Calculated properties

| Crystal | Space group | Theory | Remark | Result |
|---|---|---|---|---|
| NiLi2Si3 | P6_3/mmc, #194 | r2SCAN | - | unit cell volume 158.6 Å³; number of formula units Z 2 |
| InAg2AsS4 | Fmm2, #42 | r2SCAN | - | cell volume (32 atoms) 745.6 Å³ |
| Zr3Te2 | I4/mmm, #139 | r2SCAN+D3(BJ) | - | volume of the unit cell 254.1 Å³; number of atoms in the cell 10 |
| SnSi3C2Ge2 | Amm2 | MACE-MPA-0 (machine-learned potential) | doubtful: it relaxed to a cell whose proportions differ from the given one's by over 8% | unit cell volume (16 atoms) 267.1 Å³ |
| U4Ba3N9 | R-3m, #166 | r2SCAN | - | cell volume V (hexagonal axes) 827.0 Å³; number of atoms in the cell 48; volume per atom 17.23 Å³ |
| Ni3CoGe2Si2 | Pm, #6 | PBEsol | - | unit-cell volume 98.77 Å³; number of atoms in the cell 8 |
| Tl3Pd2 | P-3m1, #164 | PBEsol | - | unit cell volume (Z = 1) 107.6 Å³ |
| GeSi3 | Fmm2 | Tersoff (force field) | - | volume of the conventional unit cell 350.9 Å³; number of formula units Z 4 |